First-principles data

| compound | space group | case | functional | result |
|---|---|---|---|---|
| Fe3Rh2Ir4 | C2/m | - | r2SCAN meta-GGA | Fe spin moment magnitude (with SOC) 3.13 Bohr magnetons |
| CaCu2In3 | P6/mmm | - | r2SCAN meta-GGA | copper 3d occupation number per atom 9.8; occupied Cu 3d band centre relative to E_F -3.27 eV; indium 5s occupation number per atom 1.1; occupied In 5s band centre relative to E_F -6.12 eV; indium 5p occupation number per atom 2.7; occupied In 5p band centre relative to E_F -3.16 eV |
| wolframite-type ScNbO4 | P2/c | +3% biaxial strain in the (001) plane | r2SCAN meta-GGA | frequency of the lowest Γ-point optical mode (negative values denote imaginary frequencies) 126.0 cm^-1; orientationally averaged electronic relative permittivity ε_r,∞ 4.940; polarization-averaged long-wavelength refractive index 2.223 |
| Al0.1875Ga0.8125As0.9375Sb0.0625/GaAs heterojunction (substrate: GaAs(001)) | - | - | HSE06 + SOC | E_c(GaAs) - E_c(Al0.1875Ga0.8125As0.9375Sb0.0625) -0.106 eV; E_v(Al0.1875Ga0.8125As0.9375Sb0.0625) - E_v(GaAs) 0.009 eV; calculated E_g(Al0.1875Ga0.8125As0.9375Sb0.0625) 1.401 eV; calculated E_g(GaAs) 1.304 eV |
| BaPdZn3 | Cmcm | - | r2SCAN meta-GGA | Fermi-level DOS projected onto Ba 5d orbitals (per eV per Ba atom) 0.80; Fermi-level DOS projected onto Pd 4d orbitals (per eV per Pd atom) 0.15; Fermi-level DOS projected onto Zn 3d orbitals (per eV per Zn atom) 0.006 |
| Co2GaAl | P4/mmm | (001) surface, ending in GaAl over 2 Co | r2SCAN meta-GGA | electron work function 4.12 eV |
| Ti2VGa | Cmcm | - | GGA-PBEsol | magnetization M 0.00 μB/atom |
| ScInTeO6 | P312 | - | r2SCAN meta-GGA | calculated band gap E_g 3.38 eV |
| Hf3RhO | Cmcm | - | r2SCAN meta-GGA | electronic density of states at the Fermi level N(E_F) 0.41 per eV per atom |
| Au3Ga2Sn | Pmma | - | r2SCAN meta-GGA | gold 5d occupation number per atom 9.6; occupied Au 5d band centre relative to E_F -5.04 eV; gallium 4s occupation number per atom 1.4; occupied Ga 4s band centre relative to E_F -6.32 eV; gallium 4p occupation number per atom 2.1; occupied Ga 4p band centre relative to E_F -3.91 eV |
| Na2Al(OH)4Cl | P4/nmm | - | r2SCAN meta-GGA | band gap pressure coefficient 84.6 meV/GPa; calculated dE_g/d ln V -2.96 eV; calculated V(∂E_g^dir/∂V) -2.96 eV; K 35.1 GPa |
| RhTeCl | C2/m | absolute temperature 600 K | r²SCAN+rVV10 | median phonon MFP for thermal transport 18 nm; median speed of heat-carrying phonons 2.0 km s⁻¹; median relaxation time of heat-carrying phonons 7.9 ps |
| Nb5Ga2As | I4/mcm | - | r2SCAN meta-GGA | electronic density of states at the Fermi level N(E_F) 0.25 per eV per atom |
| PdCu3(100) [Pm-3m]/BaSnO3(100) [Pm-3m] stack | - | - | r²SCAN+rVV10 | closest atomic contact across the interface 2.07 Å; interfacial dipole shift 0.591 eV |
| Ag3MnF6 | P2_1/c | - | r²SCAN+U | conduction-band effective mass 4.80 mₑ |
| BaAg2MnV2O8 | P-3 | - | r²SCAN+U | bulk elastic modulus 88 GPa |
| Ta2NiP | P2_1/m | - | r2SCAN meta-GGA | free-carrier plasma energy without interband screening 3.65 eV; lowest of the three principal unscreened plasma energies 2.95 eV; lowest plasmon energy 21.16 eV; solar absorptivity of the opaque material 46 %; fraction of daylight transmitted by a 10-nm-thick film 22 %; hyperbolic window width 0.00 eV |
| Ta5Nb4Fe | P4/mmm | (001) facet, Ta-terminated, with Nb, Ta and Fe beneath | r2SCAN meta-GGA | electron work function 3.68 eV |
| Tl2CuVS4 | Fddd | - | r²SCAN+rVV10 | energy above the hull (EAH) 0.0 meV atom⁻¹; cohesive energy 3.99 eV atom⁻¹; D_calc 5.65 g cm⁻³; spin-orbit-corrected formation energy per atom -0.684 eV atom⁻¹ |
| Y4Ga2Si5 | P2/m | - | r2SCAN meta-GGA | Fermi-level DOS projected onto Y 4d orbitals (per eV per Y atom) 0.38; Fermi-level DOS projected onto Ga 4s orbitals (per eV per Ga atom) 0.007; Fermi-level DOS projected onto Ga 4p orbitals (per eV per Ga atom) 0.11; Fermi-level DOS projected onto Si 3p orbitals (per eV per Si atom) 0.14 |
| Li2ScNpTe4 | P2/m | - | r²SCAN+rVV10 | conduction-band effective mass 0.44 mₑ |
| defect chalcopyrite ZnGa2Te4 | - | vacancy on the Ga sublattice, 2b site (0, 0, 0.5), under growth conditions most favorable to the defect | r²SCAN+rVV10 with HSE06 band edges | defect formation energy ΔH_D,q (q = +2, E_F = E_V) 1.88 eV; defect formation energy ΔH_D,q (q = -2, E_F = E_V) 3.18 eV; defect formation energy ΔH_D,q (q = -3, E_F = E_V) 4.40 eV |
| MoRu7 | P-6m2 | Mo_Ru + Ru_Mo antisite pair, charge: 0 | r2SCAN meta-GGA | total energy change on exchanging the positions of two nearby atoms 0.15 eV |
| Zn16TiSi7O32 | I-4 | - | r²SCANh | D_calc 4.69 g cm⁻³; E_hull (compound itself excluded from the hull) 24 meV atom⁻¹ |